Simulation summary

When orthorhombic BrClLuS2Sc (Pmm2) is calculated with HSE06+D3, the conventional cell volume is 158.8 Å³ and the number of atoms in the cell is 6. When AgCuNiSn (R-3m) is calculated with r²SCAN, the unit-cell volume (hexagonal axes) is 358.0 Å³, the number of formula units Z is 6 and the volume per atom is 14.92 Å³. When trigonal Br6HoMgRb (P-31c) is calculated with r²SCAN+rVV10, the volume of the unit cell (Z = 2) is 634.0 Å³ and the volume per atom is 35.22 Å³. We ran PET-MAD-S 1.6 (machine-learned potential) on rhombohedral bismuth antimonide (R3m) and found that its conventional cell volume (hexagonal axes, Z = 3) is 205.9 Å³ and its volume per atom is 34.31 Å³. When tetragonal Hg4STe3 (P-4m2) is calculated with r²SCAN, the unit cell volume is 263.7 Å³ and the number of atoms in the cell is 8. When cubic SrRuO3 (Pm-3m) is calculated with GGA-PBEsol (remark: doubtful), the unit cell volume (Z = 1) is 59.87 Å³. When IrCuSn4 (P4/mmm) is calculated with GGA-PBEsol, the volume of the unit cell (Z = 1) is 128.5 Å³ and the volume per atom is 21.41 Å³. We ran MACE-MPA-0 (machine-learned potential) on orthorhombic diniobium pentoxide (Cmmm) and found that its unit cell volume (14 atoms) is 202.6 Å³ and its volume per atom is 14.47 Å³. We ran r²SCAN on Tl2Cu(SeO4)2·6H2O (P21/c) and found that its cell volume V is 711.8 Å³, its number of atoms in the cell is 62 and its volume per atom is 11.48 Å³. When hexagonal B2LaPd3 (P6/mmm) is calculated with r²SCAN, the volume of the conventional unit cell (6 atoms) is 87.00 Å³ and the volume per atom is 14.50 Å³. When tetragonal Cl2LiTl (I4/mcm) is calculated with r²SCAN+rVV10, the volume of the conventional unit cell (16 atoms) is 374.6 Å³. When cubic Ba2NbO6Ta (Fm-3m) is calculated with r²SCAN, the unit cell volume is 551.1 Å³ and the number of formula units Z is 4. We ran r²SCAN on hexagonal AuSnSr (P63/mmc) and found that its unit-cell volume is 171.0 Å³ and its number of atoms in the cell is 6. When tetragonal GeMo2 (I4/mmm) is calculated with HSE06, the unit cell volume (6 atoms) is 89.43 Å³. When monoclinic Bi2Ge2Se5 (Cm) is calculated with GGA-PBEsol, the unit cell volume (Z = 2) is 476.0 Å³ and the volume per atom is 26.45 Å³. When monoclinic As4Cs3SnTa (C2/m) is calculated with r²SCAN, the unit cell volume (36 atoms) is 1532 Å³. We ran GGA-PBEsol on trigonal C6NbTa5 (P-3m1) and found that its volume of the conventional unit cell (Z = 1) is 131.4 Å³. When CrMnB (Ima2) is calculated with GGA-PBE, the unit-cell volume is 108.7 Å³ and the number of formula units Z is 4. We ran PET-OMat-S (machine-learned potential) on orthorhombic CuHfLiSn4Ti (Pmm2) and found that its unit cell volume (Z = 1) is 158.3 Å³. When tetragonal AlInN4Sc2 (P4mm) is calculated with HSE06, the unit cell volume is 88.14 Å³ and the number of formula units Z is 1. We ran HSE06 on cubic CoH6Rb3 (Fm-3m) and found that its unit cell volume (Z = 4) is 622.6 Å³ and its volume per atom is 15.57 Å³. When CsCu5AuP2 (P4/nmm) is calculated with r²SCAN, the volume of the unit cell is 338.2 Å³ and the number of atoms in the cell is 18. When tetragonal CN2Zr3 (I4/mmm) is calculated with r²SCAN, the conventional cell volume (Z = 2) is 148.8 Å³ and the volume per atom is 12.40 Å³. We ran GGA-PBE on Co3Fe (Pm-3m) and found that its cell volume (4 atoms) is 44.43 Å³.